Calculated properties

hybrid DFT (HSE06) predicts that a random alloy of Gd0.5Y0.5VO4 (I41/amd) has a calculated band gap of 4.5 eV.
DFT (PBEsol) gives ScAl3 (R-3m) a resistivity at 300 K of 16 μΩ cm.
r2SCAN-L gives an As-for-S substitution (As_S) (site 6 of 6) in trigonal NbSnS3Se (P3m1) (1 in 18) (remark: doubtful: it includes the strain energy of another functional's geometry) a substitution energy of 1.4 eV.
DFT (PBEsol) gives tetragonal Hf2As (I4/mmm) an elastic constant C13 of 91.44 GPa, an elastic constant C33 of 178.0 GPa, an elastic constant C44 of 58.29 GPa, a Drude plasma energy (mean over directions) of 4.313 eV, a Drude plasma energy (in the basal plane) of 3.579 eV and a Drude plasma energy (along c) of 5.495 eV.
DFT (r2SCAN) predicts that Y6MnGa2 (P-62m) has a volume of 27 Å³ per atom.
DFT (r2SCAN) gives hexagonal TiIrSi (P-62m) an energy of formation of -1.0 eV per atom.
DFT (r2SCAN) predicts that orthorhombic Cd2ZnS3 (Imm2) has a largest shear thickness coupling k2 of 2.8 %, a largest clamped film e31f of 0.30 C/m² and a largest harvesting figure of 1.1 GPa.
r2SCAN+rVV10 predicts that amorphous Ga61Sn29Hf10 oxide (remark: a learned potential made the glass) has a mean Born charge (Ga) of 3.06 e, a mean Born charge (Hf) of 4.80 e, a mean Born charge (O) of -2.07 e and a mean Born charge (Sn) of 4.03 e.
DFT (r2SCAN) predicts that ScFe4Ge6 (Fmm2) has a field gradient Vzz (Sc) of 4.45 ×10²¹ V/m², a field gradient's asymmetry (Sc) of 0.55, a quadrupole coupling size (Sc) of 23.7 MHz and a highest NQR line (Sc) of 4.92 MHz.
DFT (r2SCAN) predicts that tetragonal La2Ir5AlB2 (P4/mbm) has a mean interband ε2 from 800 to 2500 nm of 29.
DFT (r2SCAN) gives amorphous SiO2/largely crystalline HfO2 with an oxide layer of 75% Zr and 25% Gd (remark: a learned potential made the glass) a threshold shift of -0.094 V, an added thickness of 2.648 Å and an energy per cation from its crystalline oxide of 0.219 eV.
DD-r2SCANH predicts that triclinic SnSi3S4Te4 (P1) has a calculated band gap of 2.4 eV.
DFT (r2SCAN) gives tetragonal Sc2ZrZnN (P4/mmm) a shear modulus of 96.1 GPa, a Young's modulus of 230 GPa, a Poisson ratio of 0.20, a density of 5.10 g/cm³, a hydrostatic bulk modulus of 126 GPa and a universal anisotropy index of 0.06.
DFT (r2SCAN) gives monoclinic BaVO2(PO4) (P21/c) (at 600 K) a cubic forces at classical thermal displacements percent of harmonic of 20, a four phonon percent of heat carrying phonons scattering of 20 and a tunnelling percent of conductivity of 41.
DFT (r2SCAN) gives cubic BaIrGa3 (Pm-3m) a plasma frequency of 2.36 eV, a rms Fermi velocity of 4.19 ×10⁵ m/s and a resistivity times mean free path of 40.0 ×10⁻¹⁶ Ω m².
DFT (r2SCAN) predicts that Na2MgGeSe4 (I-4) (at 1 GPa) has a lowest optical phonon at the zone centre (negative if imaginary) of 55.41 cm⁻¹.